Compound  Space group  System  Method  Remark  Result
Fe7Zn  Fm-3m  -  r²SCAN  -  local magnetic moment on Zn -0.09 Bohr magnetons
Cr2Pd9Zn  P4/mmm  -  r²SCAN  -  calculated bandgap energy 0.0 eV
Li4ZnTi8V4N17  I4/m  double counting: fixed, bands: r2scan, kelvin: 600  r²SCAN+DMFT at 600 K with a fixed double counting  -  magnetic-ion contribution to the states at the poorer edge of the DMFT gap (0 if there is no gap or a wide band sets it) 0.00 %
manganese disulfide  P-3m1  at 300 K  r²SCAN+rVV10  -  κL along a in a single 100 nm grain 32 W m⁻¹ K⁻¹; lattice thermal conductivity along the b axis within a single 100 nm grain 32 W m⁻¹ K⁻¹; intragranular κ_lat along the c axis (grain size 100 nm) 1.8 W m⁻¹ K⁻¹
VHBr4  C2/c  -  r²SCAN+U+rVV10  -  hole eff. mass (in-plane) 1.6 m0; hole density-of-states effective mass 4.0 m0; valence-band effective DOS at room temperature 2e+20 cm⁻³; energy separation to the next valence band of the same spin 0.06 eV; magnitude of the VBM offset between spin channels 0.49 eV
TiS3(10-1) grown on ZrSe3(001)  -  -  r²SCAN+rVV10 with HSE06 band edges  -  valence band step from ZrSe3 to TiS3 0.17 eV; conduction band step from ZrSe3 to TiS3 0.31 eV
tin diselenide  R-3m  V_Se[0] center, Se-rich  r²SCAN+rVV10  -  defect formation energy 1.1 eV
Pnma MgB4(100) on F-43m InP(111)B  -  -  r²SCAN+rVV10  -  interface separation energy 1.36 J/m2; minimum atom–atom distance between film and substrate 1.96 angstrom
BaBiCoO4  P-1  -  r²SCAN+U  -  shear modulus G 16.2 GPa; elastic modulus 41.2 GPa; lateral contraction ratio ν 0.27; crystallographic density Dx 6.04 g/cm^3; bulk modulus of elasticity 22.8 GPa; universal anisotropy index A^U 4.0
La6Rh2O  P21/c  -  r²SCAN  -  magnetization 0.069 T; spin polarization P at the Fermi energy -5 %
K3Na2ReO6  C2/m  -  r²SCAN  -  enthalpy of formation -1.9 eV/atom
BeCdGe2P4  I-4  In_Cd center, in the growth that favours it most  r²SCAN with HSE06 band edges  further charges may be stable  midgap formation energy 0.04 eV
Sc5Se3(010)  Pnma  -  r²SCAN  -  surface energy γ 0.7 J/m2
amorphous Mg2Y2O5 gate dielectric on InGaAs2  -  -  dielectric-dependent PBE0  a learned potential made the glass; this method failed its lab check  calculated insulator band gap 5.670 eV
Zr4Ti3  P6_3/m  -  r²SCAN  -  Bader volume averaged over Zr sites 23.1 Å^3; Bader volume averaged over Ti sites 17.8 Å^3
Zn2Sn3O8  P6_3mc  -  r²SCAN  -  maximum squared thickness-shear coupling factor 0.9 %; largest thin-film piezoelectric coefficient e31,f 0.15 C m⁻²; highest piezoelectric harvester figure of merit 0.25 GPa
V2Pt3  I4/mmm  -  r²SCAN  -  lowest optical-branch frequency at the BZ center (negative for an imaginary mode) 67.65 cm^-1
Rh2InSn2Sb  Fmm2  -  r²SCAN  -  volume 20 Å³/atom
TbWC2  Pnma  -  r²SCAN  -  partial DOS of Tb 5d states at EF per eV and Tb atom 0.28; partial DOS of W 5d states at EF per eV and W atom 0.48; partial DOS of C 2p states at EF per eV and C atom 0.15
β-diniobium nitride  P-31m  -  r²SCAN  -  bulk elastic modulus 271 GPa
MgPd8Sn2  Immm  -  r²SCAN  -  volume 16 Å³/atom
Zr(0001) on NaCl(001) (rock salt structure)  -  -  r²SCAN+rVV10 with HSE06 band edges  -  φBn 1.75 eV
calcium hafnate  R3c  -  r²SCAN  -  shear modulus G 86 GPa; elastic modulus 221 GPa
Au(O2)F  C222_1  -  r²SCAN+rVV10  -  main component Vzz of the EFG tensor at O 21.6 ×10²¹ V/m²; O quadrupolar asymmetry parameter ηQ 0.94; magnitude of the O quadrupole coupling constant 13.4 MHz; highest O NQR frequency 3.58 MHz; main component Vzz of the EFG tensor at F 14.8 ×10²¹ V/m²; F quadrupolar asymmetry parameter ηQ 0.66